Zn<sub>8</sub>BN [P3m1, trigonal]; r2SCAN; net magnetic moment: 0.00 μB per formula unit
Bi<sub>2</sub>Te<sub>3</sub> [P-3m1, trigonal]; r²SCAN+rVV10; net magnetic moment: 0.00 μB per formula unit
BaCeCo<sub>2</sub>O<sub>6</sub> [P4/mmm, tetragonal]; MS-PBEl (remark: doubtful); net magnetic moment: 0.00 μB per formula unit
TiPdIn [Cmcm, orthorhombic]; r²SCAN+D3(BJ)-ATM (remark: other calculations of this phase find no net moment); net magnetic moment: 0.68 μB per formula unit
V<sub>2</sub>H [P3<sub>2</sub>21, trigonal]; r2SCAN; net magnetic moment: 0.00 μB per formula unit
Pd<sub>7</sub>Tl [Fm-3m, cubic]; r2SCAN; net magnetic moment: 0.00 μB per formula unit
Ti<sub>2</sub>GaGe<sub>3</sub> [Amm2, orthorhombic]; r2SCAN; net magnetic moment: 0.00 μB per formula unit
Co4FePt3 [I4/mmm]; PBEsol (remark: another spin order may be lower); net magnetic moment: 10.83 μB per formula unit
Ni<sub>2</sub>VSe<sub>4</sub> [C2/m, monoclinic]; r2SCAN; net magnetic moment: 0.00 μB per formula unit
ZrSnTe [P4/nmm, tetragonal]; r2SCAN; net magnetic moment: 0.00 μB per formula unit
KGdSiTe<sub>4</sub> [Pnma, orthorhombic]; r2SCAN; net magnetic moment: 0.00 μB per formula unit
FeCo<sub>4</sub>Pt<sub>6</sub>Cu [Pmm2, orthorhombic]; r2SCAN (remark: another spin order may be lower); net magnetic moment: 13.60 μB per formula unit
Zr<sub>4</sub>TiTe<sub>4</sub> [I4/m, tetragonal]; r²SCAN+rVV10; net magnetic moment: 0.00 μB per formula unit
Zr<sub>2</sub>CoSb [P2<sub>1</sub>/m, monoclinic]; r2SCAN; net magnetic moment: 0.00 μB per formula unit
CaMn<sub>4</sub>Ge<sub>6</sub> [I-42m, tetragonal]; HSE06 (remark: other calculations of this phase find no net moment); net magnetic moment: 10.42 μB per formula unit
Cu<sub>2</sub>Co<sub>3</sub>Pt [Cmmm, orthorhombic]; SCAN (remark: another spin order may be lower); net magnetic moment: 6.09 μB per formula unit
zircon-type LuPO<sub>4</sub> [I4<sub>1</sub>/amd, tetragonal]; HSE06; net magnetic moment: 0.00 μB per formula unit
CsHg4Cl5 [C2/m]; r²SCAN+rVV10; net magnetic moment: 0.00 μB per formula unit
Ba<sub>2</sub>IrH<sub>5</sub> [Pmn2<sub>1</sub>, orthorhombic]; r²SCAN+rVV10; net magnetic moment: 0.00 μB per formula unit
Ga<sub>2</sub>Nb<sub>3</sub>HS<sub>6</sub> [P-3c1, trigonal]; r2SCAN; net magnetic moment: 0.00 μB per formula unit
VPt<sub>2</sub>S<sub>3</sub>Se<sub>3</sub> [P3m1, trigonal]; TASK (remark: another spin order may be lower); net magnetic moment: 1.12 μB per formula unit
Pm2GeO5 [P21/c]; r2SCAN (remark: 4f moments left out); net magnetic moment: 0.00 μB per formula unit
Nd<sub>3</sub>Tl [Pm-3m, cubic]; r2SCAN (remark: other calculations of this phase find no net moment); net magnetic moment: 11.59 μB per formula unit
Sr<sub>8</sub>BiZr<sub>7</sub>O<sub>24</sub> [P-1, triclinic]; r²SCAN0; net magnetic moment: 1.00 μB per formula unit
Zr<sub>2</sub>TiSi [P4<sub>2</sub>/n, tetragonal]; r2SCAN; net magnetic moment: 0.00 μB per formula unit
HfTiIr<sub>2</sub>As<sub>2</sub> [R3m, rhombohedral]; r²SCAN+rVV10; net magnetic moment: 0.00 μB per formula unit
Co<sub>5</sub>CuAl<sub>6</sub> [Cmmm, orthorhombic]; r2SCAN; net magnetic moment: 0.05 μB per formula unit
Sr2BiH [P4/mmm]; r2SCAN; net magnetic moment: 0.00 μB per formula unit
Y<sub>3</sub>BiO<sub>4</sub>Cl<sub>4</sub> [R3m, rhombohedral]; r²SCAN+rVV10; net magnetic moment: 0.00 μB per formula unit
Ca<sub>2</sub>ZrRuO<sub>6</sub> [P4/mmm, tetragonal]; AM05 (remark: not the ground state; doubtful); net magnetic moment: 0.00 μB per formula unit
CrAl<sub>8</sub> [P-31m, trigonal]; r2SCAN; net magnetic moment: 0.00 μB per formula unit
Rb<sub>2</sub>LiAsO<sub>4</sub> [Cmc2<sub>1</sub>, orthorhombic]; r2SCAN; net magnetic moment: 0.00 μB per formula unit